Calculations on monoclinic ZnSiO3(110) covered by fcc Ac(111) with r²SCAN+rVV10 with HSE06 band edges (remark: this method failed a lab check: a barrier's change between two metals on one substrate) yield an electron barrier of 1.31 eV and a hole barrier of 4.24 eV.